DFT results

HgP₂ [No. 160] by rSCAN (remark: doubtful: it includes the strain energy of another functional's geometry) => formation energy per atom 0.03 eV atom⁻¹
boron carbide [No. 8], fluorine atom occupying a carbon lattice site, site 2a: 0.82 0 0.7 by DD-RSH-CAM (remark: further charges may be stable) => (3+/1+) thermodynamic transition level above the valence band edge 0.05 eV, (3+/1+) thermodynamic transition level below the conduction band edge 3.97 eV, (1+/1-) thermodynamic transition level above the valence band edge 1.93 eV, (1+/1-) thermodynamic transition level below the conduction band edge 2.10 eV
double perovskite Sr₂SmSbO₆, tungsten atom occupying an antimony lattice site by r2SCAN with HSE06 band edges (remark: further charges may be stable) => zero-phonon energy for hole capture at a centre of charge 0 4.18 eV, relaxation energy for hole capture in charge state 0 0.97 eV, ⟨ħω⟩ (h⁺ capture, initial q = 0) 84 meV, lower-bound Huang-Rhys factor for capture of a hole by the defect with charge 0 11.6, crossing-point barrier for nonradiative multiphonon hole capture by the center in charge state 0 2.65 eV, luminescence peak if a centre of charge 0 captures a hole radiatively 3.21 eV
Fe₂Co₅Ni₅ [No. 12] by r2SCAN => maximum local magnetic moment 3.02 Bohr magnetons, J_s 1.64 T, abs((N_↑ − N_↓)/(N_↑ + N_↓)) at E_F 62 %, energy of the lowest non-ferromagnetic order relative to the ferromagnetic state 80 meV per magnetic atom
NaLiCdBr₄ [No. 74] by r2SCAN+rVV10 => average QTAIM atomic volume of Na 9.0 Å^3, average QTAIM atomic volume of Li 4.0 Å^3, average QTAIM atomic volume of Cd 17.1 Å^3, average QTAIM atomic volume of Br 39.5 Å^3
Y₅Cu₄Zn [No. 123] by r2SCAN => K_0 73 GPa
SrLaAgCu [No. 216] by PBEsol (remark: without LO-TO splitting) => top zone-centre optical mode 126 1/cm
thallium manganese chloride [No. 62] by HSE06 => unit-cell parameter a 9.149 Å, lattice parameter b 3.865 Å, unit-cell edge length c 14.90 Å, ρ_calc 4.611 g/cm3, average nearest-neighbor distance 2.649 Å, minimum interatomic distance 2.449 Å [experiment: TlMnCl3 (phase not stated): density 4.76 g/cm³ (immersion in toluene)]
Sc₅Ag₄Au [No. 123] by r2SCAN => calculated energy gap 0.00 eV
Ba₃SrZn₂W₂O₁₂ [No. 160], fluorine atom occupying an oxygen lattice site, Wyckoff position 9b at (0.17, 0.83, 0.58) by DD-RSH-CAM (remark: further charges may be stable) => (1+/0) thermodynamic transition level above the valence band edge 4.52 eV, (1+/0) thermodynamic transition level below the conduction band edge 1.04 eV
brookite (titania), hole transport by HSE06 with spin–orbit coupling => largest ratio of power factor to scattering time at room temperature 15 ×10¹⁰ W/(m K² s), largest ratio of power factor to scattering time at 600 K 34 ×10¹⁰ W/(m K² s), largest ratio of power factor to scattering time at 900 K 45 ×10¹⁰ W/(m K² s)
LaTl₂Sn [No. 123] by r2SCAN => 6p-projected electron count per Tl site in the occupied bands 1.7, E_F-referenced center of mass of the occupied Tl 6p partial DOS -2.74 eV, 5s-projected electron count per Sn site in the occupied bands 1.4, E_F-referenced center of mass of the occupied Sn 5s partial DOS -6.83 eV, 5p-projected electron count per Sn site in the occupied bands 2.4, E_F-referenced center of mass of the occupied Sn 5p partial DOS -2.05 eV
Ag₂SbSe₃ [No. 12] by r2SCAN+rVV10 => net magnetic moment μ 0.00 Bohr magnetons per atom
Ni₇Ge₈ [No. 10] by r2SCAN => formation energy per atom -0.21 eV atom⁻¹
FeSi2 [Fm-3m] by r2SCAN => unscreened intraband plasma energy 5.54 eV, position of the lowest plasmon resonance 21.02 eV, localised surface plasmon Q factor (−ε_1/ε_2) for 633 nm light 1.3, total solar absorptance of an opaque surface 35 %, luminous transmittance of a 10 nm thick film 52 %, average interband ε₂ between 800 and 2500 nm 38
P63mc BeO(10-10) on P4/nmm BiOF(001) by r2SCAN+rVV10 => W_sep 0.84 J/m^2, minimum atom–atom distance between film and substrate 1.62 Å, interface dipole (ID) 1.29 eV